Computed values

| Compound | Symmetry | Functional | Cell volume V [Å³] | Number of formula units Z |
|---|---|---|---|---|
| RbCsPtC2 | P3m1 | PBEsol | 134.4 | 1 |